Ti4Co4Si7 (I4/mmm) | r²SCAN | volume of the unit cell: 754.2 Å³ | number of atoms in the cell: 60
Al2Cu3 (R-3m) | PET-MAD-S 1.6 (machine-learned potential) | volume of the unit cell (hexagonal axes): 197.3 Å³ | number of formula units Z: 3